Simulation summary

Ni9In2Sb (space group P-3m1) by HSE06 (remark: doubtful: the cell isn't fully relaxed) -> electronic density of states near the Fermi level (within about 0.4 eV) 0.218 states/eV per atom, spin polarization ratio near the Fermi energy 25.88 %, largest atomic spin magnetic moment 0.662 Bohr magnetons, energy relative to the composition-weighted average of Ni3In and Ni3Sb in their Pm-3m forms -45.09 meV per atom
Cu3InO6 (space group C2/m), Ni substituting for Cu (4-fold site), 1 in 9 by r²SCAN -> electronic density of states near the Fermi level (within about 0.4 eV) 0.262 states/eV per atom, spin polarization ratio near the Fermi energy 6.82 %, total magnetic moment per cell 10.78 Bohr magnetons, largest atomic spin magnetic moment 0.914 Bohr magnetons
MnCu2Ga (space group P4/mmm), substitutional lead impurity at the gallium site, 1 in 8 by r²SCAN -> electronic density of states near the Fermi level (within about 0.4 eV) 0.370 states/eV per atom, spin polarization ratio near the Fermi energy -4.41 %, total magnetic moment per cell 0.148 Bohr magnetons, largest atomic spin magnetic moment 3.729 Bohr magnetons
SrAu6Ga2 (space group C2/m), neutral strontium vacancy defect, 36-atom cell by HSE06 -> electronic density of states near the Fermi level (within about 0.4 eV) 0.294 states/eV per atom
Ti3Ru2Ir (space group I4/mmm), -1.2% biaxial strain in the (001) plane by PBEsol -> electronic density of states near the Fermi level (within about 0.4 eV) 0.809 states/eV per atom, ΔE vs. the undeformed cell 4.772 meV per atom, half-trace of the in-plane stress tensor (compression negative) -4.330 GPa
Pd5Au2Te (space group C2/m) by PBEsol -> electronic density of states near the Fermi level (within about 0.4 eV) 0.658 states/eV per atom
PtAu2Zn (space group P4/mmm), substitutional nickel impurity at the gold site, 1 in 16 by PBEsol -> electronic density of states near the Fermi level (within about 0.4 eV) 0.259 states/eV per atom
TiNb2MoS8 (space group Imm2), at 1.5 GPa by TM -> electronic density of states near the Fermi level (within about 0.4 eV) 0.634 states/eV per atom
CrPt5P (space group P4/mmm), no spin by r2SCAN-L -> electronic density of states near the Fermi level (within about 0.4 eV) 1.195 states/eV per atom
δ-Al3Ni2 (space group P-3m1) by mBEEF -> electronic density of states near the Fermi level (within about 0.4 eV) 0.268 states/eV per atom
TiMo2TaSi4 (space group Pmm2), neutral silicon vacancy defect (next to 4 Mo, 6 Si, 1 Ta and 1 Ti), 32-atom cell by BLYP -> electronic density of states near the Fermi level (within about 0.4 eV) 0.575 states/eV per atom
NaBa3Nb2O9 (space group P-3m1) by MGGAC -> electronic density of states near the Fermi level (within about 0.4 eV) 0.647 states/eV per atom